| Crystal | Space group | Method | Number of electrons in occupied 4d states per Zr atom | Occupied Zr 4d band centre relative to E_F [eV] | Number of electrons in occupied 4d states per Ag atom | Occupied Ag 4d band centre relative to E_F [eV] | Number of electrons in occupied 3d states per Zn atom | Occupied Zn 3d band centre relative to E_F [eV] |
|---|---|---|---|---|---|---|---|---|
| Zn3Ag2Zr | P4/mmm | r2SCAN | 3.6 | -1.60 | 9.9 | -5.33 | 10 | -7.55 |